Computed values

ordered Cd$_{0.75}$Hg$_{0.25}$S$_{0.25}$Se$_{0.75}$ in No. 6
functional: PBEsol
median energy of optical transitions: 3.914 eV

KAlSiO$_{4}$ in No. 82, (001) biaxial strain, ε = -1.5%
functional: mBJ
median energy of optical transitions: 16.79 eV

Ga2Al3P5 in Cm, +1.5% uniaxial strain along [100], other dimensions held
functional: N12
median energy of optical transitions: 4.724 eV

CSe in No. 62, at 0.5 GPa
functional: evGW0@PBEsol
remark: doubtful: the result may owe much to the strain of another method's geometry
median energy of optical transitions: 7.708 eV

ThTlAuSeS2 in Cmcm
functional: HSE06
median energy of optical transitions: 5.145 eV